When InSbSe4 in Cmmm, orthorhombic is calculated with r²SCAN, the cell volume (Z = 2) is 335.7 Å³ and the volume per atom is 27.97 Å³.

When LaMg2Pt2 in I4/mmm, tetragonal is calculated with PBEsol, the cell volume is 206.8 Å³ and the number of atoms in the cell is 10.

We ran r2SCAN+D3(BJ)-ATM on Ta2W2Ru in Fmmm and found that its cell volume is 322.5 Å³ and its number of atoms in the cell is 20.

When LiMg4Au5Ge5 in I-4 is calculated with r²SCAN, the cell volume is 583.8 Å³ and the number of formula units Z is 2.